Simulation summary

compound & symmetry & system & theory & average Mössbauer isomer shift (IS) referenced to EuF₃ [mm/s] \\
\hline
Eu1 N2 O2 Si2 & P1 & Eu-151 Mossbauer data & r2SCAN & -13.1 \\